Calculated properties

According to r²SCAN+rVV10, triiron aluminide (110)/cobalt aluminate (110) (remark: this method failed a lab check: work of separation) has a work of separation of 1.77 J/m².
According to r²SCAN with HSE06 band edges, the point defect S_Se in BiRuSe (P2₁/c) (under the most favorable growth conditions for the defect) has a formation energy with Fermi level in mid gap of 0.14 eV.